{"compound": "ZrCr2", "space_group": "Cmcm", "method": "DFT-r2SCAN", "energy above the ground-state hull [meV/atom]": 135, "cohesive energy of the solid [eV/atom]": 4.09, "electronic DOS g(E_F) [per eV per atom]": 0.72, "band value of the electronic specific heat coefficient [mJ/(mol K²)]": 5.10, "ρ [g/cm³]": 6.50, "experiment": "ZrCr2 (phase not stated): density 6.8 g/cm³"}
{"compound": "BaPtZnGa", "space_group": "R3m", "method": "DFT-r2SCAN", "energy above the ground-state hull [meV/atom]": 58, "cohesive energy of the solid [eV/atom]": 3.68, "electronic DOS g(E_F) [per eV per atom]": 0.40, "band value of the electronic specific heat coefficient [mJ/(mol K²)]": 3.80, "ρ [g/cm³]": 7.93, "ΔE_f with SOC [eV/atom]": -0.661}
{"compound": "YZn2P2", "space_group": "P-3m1", "method": "DFT-r2SCAN", "energy above the ground-state hull [meV/atom]": 105, "cohesive energy of the solid [eV/atom]": 3.56, "electronic DOS g(E_F) [per eV per atom]": 0.30, "band value of the electronic specific heat coefficient [mJ/(mol K²)]": 3.55, "ρ [g/cm³]": 5.06}
{"compound": "Cs₃Nb₂Cl₉", "space_group": "P6₃/mmc", "method": "r2SCAN+rVV10", "phonon entropy S_ph(50 K) [J/(mol K)]": 95, "phonon entropy S_ph(100 K) [J/(mol K)]": 225, "phonon entropy S_ph(200 K) [J/(mol K)]": 417, "phonon entropy S_ph(298 K) [J/(mol K)]": 546, "phonon entropy S_ph(600 K) [J/(mol K)]": 783, "phonon entropy S_ph(1000 K) [J/(mol K)]": 959}
{"compound": "NiAs-type CoSb", "space_group": "P63/mmc", "system": "(11-20) surface, 7.6 Å film", "method": "PBEsol+DMFT", "Sommerfeld coefficient γ [mJ/(mol K²)]": 10.032}
{"compound": "La₂Ni₄AsPN₂", "space_group": "Amm2", "method": "PBEsol+DMFT", "Sommerfeld coefficient γ [mJ/(mol K²)]": 20.49}
{"compound": "Ba₆PtAg₃", "space_group": "P2₁/c", "method": "DFT-r2SCAN", "energy above the ground-state hull [meV/atom]": 50, "cohesive energy of the solid [eV/atom]": 2.99, "electronic DOS g(E_F) [per eV per atom]": 0.66, "band value of the electronic specific heat coefficient [mJ/(mol K²)]": 15.7, "ρ [g/cm³]": 5.23, "ΔE_f with SOC [eV/atom]": -0.327}
{"compound": "delta-AuSn", "space_group": "P6₃/mmc", "method": "DFT-r2SCAN", "constant-volume heat capacity at 50 K [J/(mol K)]": 30.4, "constant-volume heat capacity at 100 K [J/(mol K)]": 43.0, "constant-volume heat capacity at 200 K [J/(mol K)]": 48.0, "constant-volume heat capacity at 298 K [J/(mol K)]": 49.0, "constant-volume heat capacity at 600 K [J/(mol K)]": 49.6, "constant-volume heat capacity at 1000 K [J/(mol K)]": 49.8, "experiment": "heat capacity 49.41 J/(mol K) (298 K)"}